- BaLa(BO₃)₂ [C2/c]: r²SCAN states at the Fermi level 0.33 per eV per atom